According to DFT (r2SCAN), ScMg2Cu (space group Cmcm, No. 63) has a volume of the unit cell (Z = 4) of 313.9 Å³.

At the HSEsol level, Ru3Sn7 (space group Im-3m, No. 229) shows a volume of the unit cell (40 atoms) of 795.6 Å³ and a volume per atom of 19.89 Å³.

According to DFT (r2SCAN), KBeAs (space group C2/m, No. 12) has a volume of the unit cell of 293.3 Å³ and a number of formula units Z of 4.

At the DFT (r2SCAN) level, CoPdNiSi6 (space group P3m1, No. 156) shows a volume of the unit cell of 123.0 Å³ and a number of atoms in the cell of 9.